First-principles data

formula, symmetry, functional, result
Cu5 Ga2 Pd1, Pbam, DFT (r2SCAN), E_above_hull 34 meV per atom; crystal binding energy relative to isolated atoms 3.84 eV/atom; density of states at the Fermi level 0.32 per eV per atom; γ_bare 6.08 mJ/(mol K²); mass per unit volume 9.29 g cm⁻³
Fe1 Pd14 W1, P4/mmm, DFT (r2SCAN), E_above_hull 31 meV per atom; crystal binding energy relative to isolated atoms 4.46 eV/atom; density of states at the Fermi level 0.89 per eV per atom; γ_bare 33.6 mJ/(mol K²); mass per unit volume 12.14 g cm⁻³; formation energy with SOC -0.080 eV/atom
LaIr4Ge2, P42/mnm, DFT (r2SCAN), E_above_hull 40 meV per atom; crystal binding energy relative to isolated atoms 6.33 eV/atom; density of states at the Fermi level 0.41 per eV per atom; γ_bare 6.79 mJ/(mol K²); mass per unit volume 14.65 g cm⁻³; formation energy with SOC -0.580 eV/atom
BaRh2Sn2, P4/nmm, DFT (r2SCAN), E_above_hull 22 meV per atom; crystal binding energy relative to isolated atoms 4.53 eV/atom; density of states at the Fermi level 0.67 per eV per atom; γ_bare 7.90 mJ/(mol K²); mass per unit volume 8.27 g cm⁻³; formation energy with SOC -0.639 eV/atom